Simulation summary

Within r²SCAN + SOC, p-type carriers in TlC₄O₂F₂ in P-1 is found to have a Seebeck coefficient at 300 K (doping 1e+18 per cm³) of 694 μV/K, a Seebeck coefficient at 300 K (doping 1e+19 per cm³) of 496 μV/K, a Seebeck coefficient at 300 K (doping 1e+20 per cm³) of 302 μV/K and a Seebeck coefficient at 300 K (doping 1e+21 per cm³) of 132 μV/K.
Within r²SCAN + SOC, electrons in Li4WO5 in P-1 is found to have a Seebeck coefficient at 300 K (doping 1e+18 per cm³) of -747 μV/K, a Seebeck coefficient at 300 K (doping 1e+19 per cm³) of -549 μV/K, a Seebeck coefficient at 300 K (doping 1e+20 per cm³) of -351 μV/K and a Seebeck coefficient at 300 K (doping 1e+21 per cm³) of -155 μV/K.
Within r²SCAN + SOC, electrons in beta-Y2Si2O7 in C2/m is found to have a Seebeck coefficient at 300 K (doping 1e+18 per cm³) of -418 μV/K, a Seebeck coefficient at 300 K (doping 1e+19 per cm³) of -226 μV/K, a Seebeck coefficient at 300 K (doping 1e+20 per cm³) of -76 μV/K and a Seebeck coefficient at 300 K (doping 1e+21 per cm³) of -32 μV/K.
Within HSE06 + SOC, p-type carriers in wurtzite BP is found to have a Seebeck coefficient at 300 K (doping 1e+18 per cm³) of 433 μV/K, a Seebeck coefficient at 300 K (doping 1e+19 per cm³) of 244 μV/K and a Seebeck coefficient at 300 K (doping 1e+20 per cm³) of 90 μV/K.
Within r²SCAN + SOC, p-type carriers in AlVO₄ in C2/m is found to have a Seebeck coefficient at 300 K (doping 1e+18 per cm³) of 772 μV/K, a Seebeck coefficient at 300 K (doping 1e+19 per cm³) of 574 μV/K, a Seebeck coefficient at 300 K (doping 1e+20 per cm³) of 376 μV/K and a Seebeck coefficient at 300 K (doping 1e+21 per cm³) of 183 μV/K.
Within HSE06 + SOC, holes in MoSeS in P-6m2 is found to have a Seebeck coefficient at 300 K (doping 1e+18 per cm³) of 540 μV/K, a Seebeck coefficient at 300 K (doping 1e+19 per cm³) of 343 μV/K, a Seebeck coefficient at 300 K (doping 1e+20 per cm³) of 153 μV/K and a Seebeck coefficient at 300 K (doping 1e+21 per cm³) of 37 μV/K.
Within r²SCAN + SOC, p-type carriers in KCuS in Pnma is found to have a Seebeck coefficient at 300 K (doping 1e+18 per cm³) of 697 μV/K, a Seebeck coefficient at 300 K (doping 1e+19 per cm³) of 499 μV/K, a Seebeck coefficient at 300 K (doping 1e+20 per cm³) of 299 μV/K and a Seebeck coefficient at 300 K (doping 1e+21 per cm³) of 89 μV/K.
Holes in BaTl2 in P63/mmc was studied in HSE06 + SOC, where its Seebeck coefficient at 300 K (doping 1e+18 per cm³) equals -12 μV/K, its Seebeck coefficient at 300 K (doping 1e+19 per cm³) equals -10 μV/K, its Seebeck coefficient at 300 K (doping 1e+20 per cm³) equals 4 μV/K and its Seebeck coefficient at 300 K (doping 1e+21 per cm³) equals 8 μV/K.
P-type carriers in CaSc₂O₄ in Pnma was studied in HSE06 + SOC, where its Seebeck coefficient at 300 K (doping 1e+18 per cm³) equals 621 μV/K, its Seebeck coefficient at 300 K (doping 1e+19 per cm³) equals 423 μV/K, its Seebeck coefficient at 300 K (doping 1e+20 per cm³) equals 234 μV/K and its Seebeck coefficient at 300 K (doping 1e+21 per cm³) equals 92 μV/K.
Electrons in NbRhSn in F-43m was studied in HSE06 + SOC, where its Seebeck coefficient at 300 K (doping 1e+18 per cm³) equals -437 μV/K, its Seebeck coefficient at 300 K (doping 1e+19 per cm³) equals -245 μV/K, its Seebeck coefficient at 300 K (doping 1e+20 per cm³) equals -90 μV/K and its Seebeck coefficient at 300 K (doping 1e+21 per cm³) equals -30 μV/K.
P-type carriers in Ag₃CuS₂ in I4₁/a was studied in r²SCAN + SOC (remark: The undoped crystal's own electrons and holes change the coefficient by 10 μV/K or more up to 10¹⁸ per cm³ at 900 K, and the second set's often at heavier doping and lower temperature too. Those values hang on the gap, and on giving electrons and holes the same relaxation time. r2SCAN usually makes a gap too narrow. HSE06 gives these bands a gap of 1.94 eV), where its Seebeck coefficient at 300 K (doping 1e+18 per cm³) equals 706 μV/K, its Seebeck coefficient at 300 K (doping 1e+19 per cm³) equals 507 μV/K, its Seebeck coefficient at 300 K (doping 1e+20 per cm³) equals 309 μV/K and its Seebeck coefficient at 300 K (doping 1e+21 per cm³) equals 112 μV/K.
P-type carriers in AlN in R3m was studied in r²SCAN + SOC, where its Seebeck coefficient at 300 K (doping 1e+18 per cm³) equals 628 μV/K, its Seebeck coefficient at 300 K (doping 1e+19 per cm³) equals 431 μV/K, its Seebeck coefficient at 300 K (doping 1e+20 per cm³) equals 249 μV/K and its Seebeck coefficient at 300 K (doping 1e+21 per cm³) equals 118 μV/K.
Within r²SCAN + SOC, conduction electrons in ScAlO₃ in P2₁/m is found to have a Seebeck coefficient at 300 K (doping 1e+18 per cm³) of -664 μV/K, a Seebeck coefficient at 300 K (doping 1e+19 per cm³) of -466 μV/K, a Seebeck coefficient at 300 K (doping 1e+20 per cm³) of -271 μV/K and a Seebeck coefficient at 300 K (doping 1e+21 per cm³) of -102 μV/K.
Electrons in AgAl5Te8 in P-42m was studied in r²SCAN + SOC, where its Seebeck coefficient at 300 K (doping 1e+18 per cm³) equals -512 μV/K, its Seebeck coefficient at 300 K (doping 1e+19 per cm³) equals -317 μV/K, its Seebeck coefficient at 300 K (doping 1e+20 per cm³) equals -150 μV/K and its Seebeck coefficient at 300 K (doping 1e+21 per cm³) equals -48 μV/K.
Within r²SCAN + SOC, conduction electrons in Sr₄As₂O in I4/mmm is found to have a Seebeck coefficient at 300 K (doping 1e+18 per cm³) of -357 μV/K, a Seebeck coefficient at 300 K (doping 1e+19 per cm³) of -172 μV/K and a Seebeck coefficient at 300 K (doping 1e+20 per cm³) of -51 μV/K.
Within HSE06 + SOC, conduction electrons in Na₂Se₂ in P6₃/mmc is found to have a Seebeck coefficient at 300 K (doping 1e+18 per cm³) of -365 μV/K, a Seebeck coefficient at 300 K (doping 1e+19 per cm³) of -179 μV/K and a Seebeck coefficient at 300 K (doping 1e+20 per cm³) of -57 μV/K.